We ran HSE06+MBD-FI (on r2SCAN+rVV10's structures, with its gain from restacking) on triclinic CsYSn4S10 in P-1, No. 2 (scheme: MBD-FI, parts: layers) and found that its exfoliation energy in HSE06+MBD-FI is 12.3 meV/Å².